Computed values

r2SCAN predicts that Ni2 Sb2 Sm1 in P4/nmm (remark: not the ground state) has a total magnetic moment per formula unit of 5.71 μB.
r2SCAN+U predicts that Lu1 O6 V2 in P-1 has a total spin moment per formula unit of 0.00 μB.
r2SCAN+U predicts that TlCoF3 in Pm-3m has a net magnetic moment of 0.00 μB/formula unit.
PBE0 predicts that rutile PdF2 in P42/mnm has a net moment per formula unit of 0.00 μB.
r2SCAN+SOC gives inverse Heusler Ti2CoAl (remark: doubtful; another spin order may be lower) a total spin moment of 2.01 μB/formula unit.
r2SCANh predicts that Bi3CuO6 in P2/m has a magnetic moment of 0.00 μB/formula unit.
HLE17 predicts that Cu1 F6 In1 Rb1 in P312 (remark: another spin order may be lower) has a magnetic moment of 1.00 μB/formula unit.
rev-vdW-DF2 gives Bi4As2Se3 in P-3m1 a total spin moment of 0.00 μB/formula unit.
r2SCAN gives C14 SrMg2 in P63/mmc a magnetic moment of 0.00 μB per formula unit.
r2SCAN+rVV10 predicts that In31 S16 Sn16 Ta1 in P1 has a magnetic moment per formula unit of 0.00 μB.
r2SCAN gives Ba1 Ge2 Y1 in Pmmn a magnetic moment per formula unit of 0.00 μB.
r2SCAN predicts that As4 Ga1 K2 Zn3 in C222 has a total spin moment of 0.00 μB/formula unit.
r2SCAN gives Co5 Mn1 in P-3m1 a total spin moment per formula unit of 12.85 μB.
r2SCAN+U predicts that Bi1 Cd1 Cl1 O2 in P21/m has a magnetic moment per formula unit of 0.00 μB.
r2SCAN gives Li2 O4 Ti1 Zn1 in Pc a total spin moment per formula unit of 0.00 μB.
HSEsol predicts that Cr1 K1 O6 Os1 in P312 (remark: not the ground state) has a total magnetic moment of 3.00 μB/formula unit.
r2SCAN predicts that YCr2Fe2 in I4/mmm has a M_tot per f.u. of 1.22 μ_B.
r2SCAN+rVV10 predicts that Cu1 O5 Te1 Ti1 in Pmma has a net magnetic moment of 0.00 μB per formula unit.
r2SCAN predicts that Be1 Ga1 Lu1 in P63/mmc has a total magnetic moment of 0.00 μB per formula unit.
r2SCAN gives Gd2 Ir3 Pt1 Si4 in P-4m2 a total spin moment of 0.00 μB per formula unit.
PBEsol predicts that P3 S1 Sn4 in Pm-3m has a M_tot per f.u. of 0.00 μ_B.
r2SCAN predicts that As1 Ge1 Ni5 in P4/mmm has a total magnetic moment of 0.00 μB per formula unit.
r2SCAN predicts that Au2 Eu1 Ge2 in I4/mmm (remark: other calculations of this phase find no net moment) has a total magnetic moment per formula unit of 6.85 μB.
r2SCAN gives Co1 Hf2 Ta2 Zr1 in I-4m2 (remark: another spin order may be lower) a net moment of 0.84 μB/formula unit.